Simulation summary

[PBE] InAlSb2 (P3m1): conventional cell volume (12 atoms) = 401.2 Å³